When orthorhombic MnO4Pd in #43 is calculated with r²SCAN, the total magnetization per formula unit is 0.00 μ_B.

We ran HSE06 on Y2O2(CO3) in Cmcm and found that its net magnetic moment is 0.00 μB per formula unit.

When tetragonal KLiTe2Zn in #119 is calculated with r²SCAN, the total spin moment per formula unit is 0.00 μB.

We ran r2SCAN+U on Na4Mn11O24 in P1 and found that its total spin moment is 9.00 μB/formula unit.

When AgBi2 in P31m is calculated with r2SCAN+D4, the magnetic moment per formula unit is 0.00 μB.

When orthorhombic NaO5V2 in #63 is calculated with r2SCAN0 (remark: other calculations of this phase find no net moment), the total magnetization per formula unit is 1.00 μ_B.

We ran r²SCAN on tetragonal Cl2Cs2I2Mg in #139 and found that its total magnetization per formula unit is 0.00 μ_B.

We ran r²SCAN on Au2SnF8 in C2/m and found that its total magnetic moment per formula unit is 0.00 μB.

When triclinic Li7Mn5O12 in #2 is calculated with r2SCAN+U, the magnetic moment is 0.00 μB/formula unit.

When monoclinic O6Ru2Ti in #14 is calculated with r²SCAN, the magnetic moment is 0.00 μB/formula unit.

When orthorhombic BeCl18Li16 in #21 is calculated with r²SCAN, the total magnetic moment is 0.00 μB per formula unit.

We ran r²SCAN on rhombohedral BaCo6Ga12 in #166 and found that its net moment per formula unit is 0.00 μB.

We ran PBEsol on ScIr2Si2 in I4/mmm and found that its magnetic moment is 0.00 μB per formula unit.

When trigonal FSi in #164 is calculated with r2SCAN+rVV10, the total spin moment per formula unit is 0.00 μB.

We ran r²SCAN on NbMoRuCo in F-43m (remark: doubtful: the run may have ended in a false, metastable or unconverged electronic or spin state) and found that its magnetic moment is 0.04 μB/formula unit.

When cubic CdS in #216 is calculated with HSE06+D3, the total spin moment is 0.00 μB per formula unit.